{"formula": "HfAl5", "sg": "Cmmm, orthorhombic", "xc": "r2SCAN", "net moment [μB/formula unit]": 0.00}
{"formula": "MnRhCoZn", "sg": "F-43m", "xc": "r2SCAN", "remark": "other calculations of this phase find no net moment", "net moment [μB/formula unit]": 5.33}
{"formula": "LaPSe", "sg": "P21/m", "xc": "r2SCAN", "net moment [μB/formula unit]": 0.00}
{"formula": "Ti3AgN", "sg": "Pm-3m, cubic", "xc": "r2SCAN", "net moment [μB/formula unit]": 0.00}
{"formula": "CdMnTe2", "sg": "P-3m1, trigonal", "xc": "PBEsol", "remark": "not the ground state", "net moment [μB/formula unit]": 4.71}
{"formula": "YSc2Ge", "sg": "P2_1/m, monoclinic", "xc": "r2SCAN", "remark": "the magnetic order is undecided", "net moment [μB/formula unit]": 1.38}
{"formula": "Sr2ZrRuO6", "sg": "C2/m, monoclinic", "xc": "MS2", "remark": "another spin order may be lower", "net moment [μB/formula unit]": 2.0}
{"formula": "ZrMoBe4", "sg": "F-43m, cubic", "xc": "r2SCAN", "net moment [μB/formula unit]": 1.36}
{"formula": "Ba3MoO6", "sg": "Fm-3m, cubic", "xc": "BEEF-vdW", "net moment [μB/formula unit]": 0.00}
{"formula": "SrMoFeP2", "sg": "I-4m2, tetragonal", "xc": "r2SCAN", "remark": "another spin order may be lower", "net moment [μB/formula unit]": 2.60}
{"formula": "CoPd2", "sg": "C2/m, monoclinic", "xc": "r2SCAN", "net moment [μB/formula unit]": 2.7}
{"formula": "layered perovskite Sr2RuO4", "sg": "I4/mmm, tetragonal", "xc": "rev-vdW-DF2", "net moment [μB/formula unit]": 0.00}
{"formula": "Ti12MnC6", "sg": "R-3, rhombohedral", "xc": "r2SCAN", "remark": "the magnetic order is undecided", "net moment [μB/formula unit]": 3.36}
{"formula": "Co5Pd2", "sg": "C2/m", "xc": "LDA", "remark": "another spin order may be lower", "net moment [μB/formula unit]": 9.0}
{"formula": "Ac4Ni4Hf3Sn4F8", "sg": "P-3m1, trigonal", "xc": "HSE06", "net moment [μB/formula unit]": 0.00}
{"formula": "MnFe3", "sg": "Pm-3m", "xc": "PBEsol", "remark": "doubtful", "net moment [μB/formula unit]": 1.16}
{"formula": "Be4BP", "sg": "Pnma, orthorhombic", "xc": "r2SCAN", "net moment [μB/formula unit]": 0.00}
{"formula": "Rb2Fe3SnF12", "sg": "R-3m", "xc": "r2SCAN", "remark": "another spin order may be lower", "net moment [μB/formula unit]": 4.00}
{"formula": "NbAsO3", "sg": "P2_1, monoclinic", "xc": "r²SCAN+rVV10", "net moment [μB/formula unit]": 0.00}
{"formula": "YMn2Ga2C", "sg": "P4/mmm, tetragonal", "xc": "OFR2", "remark": "other calculations of this phase find no net moment", "net moment [μB/formula unit]": 4.96}
{"formula": "Nb3Te2", "sg": "I4/mmm, tetragonal", "xc": "rev-vdW-DF2", "net moment [μB/formula unit]": 0.00}
{"formula": "Ba2NiTl2O6", "sg": "Aea2, orthorhombic", "xc": "r2SCAN", "net moment [μB/formula unit]": 0.04}
{"formula": "AgAlTe2", "sg": "P-4m2, tetragonal", "xc": "r²SCAN+rVV10", "net moment [μB/formula unit]": 0.00}
{"formula": "zincblende BeTe", "xc": "r2SCAN", "net moment [μB/formula unit]": 0.00}
{"formula": "TaFePb2Si2", "sg": "C2/m, monoclinic", "xc": "PBE", "remark": "another spin order may be lower", "net moment [μB/formula unit]": 2.14}
{"formula": "LiMn2Pd3", "sg": "C2/m, monoclinic", "xc": "r2SCAN", "net moment [μB/formula unit]": 4.65}
{"formula": "BaIrO3", "sg": "P6_3/mmc, hexagonal", "xc": "r2SCAN", "net moment [μB/formula unit]": 0.00}
{"formula": "MnRh2Pt", "sg": "P4/mmm, tetragonal", "xc": "r2SCAN", "net moment [μB/formula unit]": 0.00}
{"formula": "TaSe3", "sg": "P6_3/mcm, hexagonal", "xc": "r²SCAN+rVV10", "net moment [μB/formula unit]": 0.00}
{"formula": "YSc3Ga2", "sg": "Pmc2_1, orthorhombic", "xc": "r2SCAN", "net moment [μB/formula unit]": 2.20}
{"formula": "MgV2TaO6", "sg": "R3, rhombohedral", "xc": "r²SCAN-L", "remark": "another spin order may be lower", "net moment [μB/formula unit]": 5.0}
{"formula": "NaCaPd6", "sg": "P6_3/mmc, hexagonal", "xc": "r2SCAN", "remark": "the magnetic order is undecided", "net moment [μB/formula unit]": 0.68}